DFT results

ordered In₀.₂₅Al₀.₇₅Sb [R3m], (112̄0) slab, 4.4 Å film | HSE | surface ionization energy: 5.5 eV
GeF₄ (germanium tetrafluoride) [I4̄3m] | HSE06+BSE | binding energy of the lowest direct exciton: 3.831 eV | energy of the lowest bright exciton: 5.373 eV | onset of strong absorption (10 per μm): 5.168 eV | reflectance at 589 nm: 3.119 % | refractive index at 589 nm: 1.429
LaNiO₃ [P4/mbm] | r2SCAN+U | magnetisation: 0.21 T | spin polarisation at Fermi level: 100 %
KNb₄O₅F [P4/mmm] | r²SCAN | states at the Fermi level per eV per atom of its element (Nb 4d): 0.44 | states at the Fermi level per eV per atom of its element (O 2p): 0.027 | states at the Fermi level per eV per atom of its element (F 2p): 0.032